First-principles data

[r²SCAN] In5P2As2Sb (R3m): lowest optical phonon at the zone centre (negative if imaginary) = 29.64 cm⁻¹
[GGA-PBEsol] CaS3 (Aea2), on the lattice of SrS3: lowest optical phonon at the zone centre (negative if imaginary) = -58.07 cm⁻¹
[HSE] Co2RhAl3 (P4/mmm): lowest optical phonon at the zone centre (negative if imaginary) = 141.0 cm⁻¹
[PET-MAD-S 1.6 (machine-learned potential)] Ca2HgZnSe4 (R3m): lowest optical phonon at the zone centre (negative if imaginary) = 15.69 cm⁻¹
[SevenNet-l3i5 (machine-learned potential)] SnGeSiO6 (P312), biaxial ε∥ = -3%, (0001) plane: lowest optical phonon at the zone centre (negative if imaginary) = 218.7 cm⁻¹
[SevenNet-0+D3(BJ) (machine-learned potential)] Ca2GaSbO6 (C2/m): lowest optical phonon at the zone centre (negative if imaginary) = 91.00 cm⁻¹
[HSE] Hf2V3Ni (R-3m): lowest optical phonon at the zone centre (negative if imaginary) = 116.2 cm⁻¹
[BEEF-vdW] Ba3Au2Zn2As4 (P-3m1), uniaxial [1-100] strain of -1.5%: lowest optical phonon at the zone centre (negative if imaginary) = 31.04 cm⁻¹
[SevenNet-0 (machine-learned potential)] TiWIr6 (P-6m2): lowest optical phonon at the zone centre (negative if imaginary) = 59.24 cm⁻¹
[GGA-PBEsol] MgScCu4 (F-43m), uniaxially strained by +2% along [111], zero transverse strain: lowest optical phonon at the zone centre (negative if imaginary) = 114.0 cm⁻¹
[r²SCAN] Mg3N2 (trimagnesium dinitride) (R-3c): lowest optical phonon at the zone centre (negative if imaginary) = 231.1 cm⁻¹, mean lattice thermal conductivity at 300 K = 16.82 W/(m K), lattice thermal conductivity across the c axis at 300 K = 16.34 W/(m K), lattice thermal conductivity along the c axis at 300 K = 17.77 W/(m K), mean lattice thermal conductivity at 300 K with a single isotope of each element = 17.63 W/(m K)
[GFN1-xTB (tight binding)] SnSi5C6 (P-4m2): lowest optical phonon at the zone centre (negative if imaginary) = 109.5 cm⁻¹
[GGA-PBEsol] HgZn3S4 (Cm), at a pressure of 2 GPa: lowest optical phonon at the zone centre (negative if imaginary) = 28.67 cm⁻¹
[HSE] MnGaSn (I4mm), constrained to the MnAlSn lattice: lowest optical phonon at the zone centre (negative if imaginary) = 148.7 cm⁻¹
[GGA-PBEsol] chalcopyrite AuInS2, constrained to the AgInS2 lattice: lowest optical phonon at the zone centre (negative if imaginary) = -26.10 cm⁻¹
[MACE-MPA-0 (machine-learned potential)] W5Nb4 (C2/m): lowest optical phonon at the zone centre (negative if imaginary) = 76.86 cm⁻¹
[GGA-PBEsol] YInSSe (R3m): lowest optical phonon at the zone centre (negative if imaginary) = 50.22 cm⁻¹, mean lattice thermal conductivity at 300 K = 0.854 W/(m K), lattice thermal conductivity across the c axis at 300 K = 1.041 W/(m K), lattice thermal conductivity along the c axis at 300 K = 0.479 W/(m K), mean lattice thermal conductivity at 300 K with a single isotope of each element = 0.858 W/(m K)
[GGA-PBEsol] CaF2 (Fm-3m), +1.5% uniaxial strain along [110]: lowest optical phonon at the zone centre (negative if imaginary) = 233.8 cm⁻¹, mean lattice thermal conductivity at 300 K = 7.950 W/(m K), mean lattice thermal conductivity at 300 K with a single isotope of each element = 7.982 W/(m K) [experimental value: unstrained CaF2 (Fm-3m): thermal conductivity = 9.7 W/(m K)]
[r²SCAN] WNbFe (Imma): lowest optical phonon at the zone centre (negative if imaginary) = 72.39 cm⁻¹
[GFN1-xTB (tight binding)] TiSe2 (Pbcn) (remark: doubtful: it relaxed to a cell whose proportions differ from the given one's by over 8%): lowest optical phonon at the zone centre (negative if imaginary) = 41.90 cm⁻¹
[r²SCAN] MgHgTe2 (P-4m2): lowest optical phonon at the zone centre (negative if imaginary) = 31.06 cm⁻¹
[r²SCAN] RbScIn2I6 (R3), constrained to the RbYIn2I6 lattice: lowest optical phonon at the zone centre (negative if imaginary) = 23.80 cm⁻¹, mean electronic relative permittivity = 4.190, long-wavelength refractive index (mean over directions) = 2.047
[PET-OMat-S+D3(BJ) (machine-learned potential)] chalcopyrite LiInS2 (I-42d): lowest optical phonon at the zone centre (negative if imaginary) = 83.75 cm⁻¹
[r²SCAN] TlSbTeO6 (P312): lowest optical phonon at the zone centre (negative if imaginary) = 46.27 cm⁻¹, mean electronic relative permittivity = 3.508, long-wavelength refractive index (mean over directions) = 1.873